{"formula": "Mg2La2Pd", "sg": "I4/mmm, no. 139", "xc": "PET-MAD-S 1.6 (machine-learned potential)", "volume of the conventional unit cell [Å³]": 267.2, "number of formula units Z": 2, "volume per atom [Å³]": 26.72}
{"formula": "Ba2Mg3F10", "sg": "C2/m, no. 12", "xc": "r²SCAN", "unit-cell volume (60 atoms) [Å³]": 791.4}
{"formula": "Na3Ca3P2Sb", "sg": "P-62m, no. 189", "xc": "r2SCAN+D3(BJ)", "cell volume V [Å³]": 216.6, "number of atoms in the cell": 9}
{"formula": "Ca2Mg2Cu3Zn12", "sg": "R-3m, no. 166", "xc": "r²SCAN", "unit cell volume (hexagonal axes) [Å³]": 900.6, "number of atoms in the cell": 57}
{"formula": "MnFe5", "sg": "P2/m, no. 10", "xc": "MACE-MPA-0 (machine-learned potential)", "volume of the conventional unit cell (Z = 1) [Å³]": 69.50, "volume per atom [Å³]": 11.58}
{"formula": "SrTh3CN3", "sg": "Pm-3m, no. 221", "xc": "HSEsol", "unit cell volume (Z = 1) [Å³]": 140.4}
{"formula": "calcite-type CdCO3", "xc": "r²SCAN", "unit cell volume (hexagonal axes) [Å³]": 345.0, "number of atoms in the cell": 30}
{"formula": "YNpSb2", "sg": "P4/mmm, no. 123", "xc": "r²SCAN", "volume of the unit cell (4 atoms) [Å³]": 124.0}
{"formula": "CaIn4Sb2", "sg": "C2/m, no. 12", "xc": "vdW-DF3-opt2", "unit-cell volume [Å³]": 380.1, "number of atoms in the cell": 14, "volume per atom [Å³]": 27.15}
{"formula": "MgAs2O6", "sg": "P4_2/mnm, no. 136", "xc": "MACE-MPA-0 (machine-learned potential)", "unit cell volume (Z = 2) [Å³]": 178.5, "volume per atom [Å³]": 9.914}
{"formula": "Ir3Pd", "sg": "Pmmn, no. 59", "xc": "PBEsol", "cell volume V (8 atoms) [Å³]": 113.6, "volume per atom [Å³]": 14.20}
{"formula": "Mg2Zn3S4Te", "sg": "R3m, no. 160", "xc": "PBEsol", "unit-cell volume (hexagonal axes) [Å³]": 666.4, "number of formula units Z": 3}
{"formula": "Ag2CuSb", "sg": "Pmm2, no. 25", "xc": "PBE", "cell volume V (8 atoms) [Å³]": 147.8}
{"formula": "Ga2Se3", "sg": "C2/m", "xc": "r2SCAN+rVV10", "unit cell volume [Å³]": 501.0, "number of formula units Z": 4}
{"formula": "Ag4Ge", "sg": "P4/nbm", "xc": "HSE06", "cell volume V (Z = 2) [Å³]": 184.9}
{"formula": "rock-salt ScN", "sg": "Fm-3m, no. 225", "xc": "revTPSS", "volume of the unit cell [Å³]": 91.94, "number of formula units Z": 4}
{"formula": "ZnSb2O3Cl2", "sg": "Pnma, no. 62", "xc": "r2SCAN+rVV10", "volume of the unit cell [Å³]": 606.4, "number of formula units Z": 4, "volume per atom [Å³]": 18.95}
{"formula": "ScZnGa5", "sg": "P4/mmm, no. 123", "xc": "BEEF-vdW", "unit cell volume [Å³]": 131.5, "number of formula units Z": 1}
{"formula": "CuAgAl2Te4", "sg": "P1", "xc": "SevenNet-0 (machine-learned potential)", "unit cell volume [Å³]": 478.1, "number of atoms in the cell": 16}
{"formula": "InAlTeO6", "sg": "P312, no. 149", "xc": "r²SCAN", "cell volume (9 atoms) [Å³]": 99.45, "volume per atom [Å³]": 11.05}
{"formula": "NbOTe", "sg": "Pmn2_1, no. 31", "xc": "PET-OMat-S (machine-learned potential)", "volume of the unit cell [Å³]": 111.2, "number of atoms in the cell": 6}
{"formula": "BSF", "sg": "Amm2", "xc": "r2SCAN+D3(BJ)", "unit cell volume [Å³]": 103.5, "number of formula units Z": 2, "volume per atom [Å³]": 17.25}
{"formula": "Lu2Zn17", "sg": "P6_3/mmc, no. 194", "xc": "r²SCAN", "volume of the conventional unit cell [Å³]": 575.7, "number of atoms in the cell": 38, "volume per atom [Å³]": 15.15}
{"formula": "ZrRhGa", "sg": "P6_3/mmc, no. 194", "xc": "SevenNet-l3i5 (machine-learned potential)", "unit cell volume [Å³]": 102.7, "number of formula units Z": 2}
{"formula": "SbVO4", "sg": "Cmc2_1, no. 36", "xc": "PET-OMAD-S (machine-learned potential)", "unit cell volume [Å³]": 302.5, "number of atoms in the cell": 24}
{"formula": "ZrSi5N8", "sg": "Pm, no. 6", "xc": "GFN1-xTB (tight binding)", "unit cell volume (Z = 1) [Å³]": 168.2}
{"formula": "HgSH", "sg": "P2_1/c, no. 14", "xc": "r2SCAN+rVV10", "conventional cell volume [Å³]": 236.3, "number of atoms in the cell": 12}
{"formula": "ordered MnIn0.5Ga0.5", "sg": "P4/mmm, no. 123", "xc": "HISS", "unit-cell volume (4 atoms) [Å³]": 74.56, "volume per atom [Å³]": 18.64}
{"formula": "demicheleite-(I) (BiSI)", "sg": "Pnma", "xc": "LAK", "unit cell volume [Å³]": 416.3, "number of atoms in the cell": 12}
{"formula": "Cu5In", "sg": "P2/m, no. 10", "xc": "HSE06", "unit-cell volume (6 atoms) [Å³]": 81.28, "volume per atom [Å³]": 13.55}
{"formula": "ThMn2Al3", "sg": "P6/mmm, no. 191", "xc": "r²SCAN", "unit cell volume (Z = 1) [Å³]": 109.0, "volume per atom [Å³]": 18.16}
{"formula": "YSc2In2N5", "sg": "R3m, no. 160", "xc": "r²SCAN", "unit cell volume (hexagonal axes, Z = 3) [Å³]": 377.2}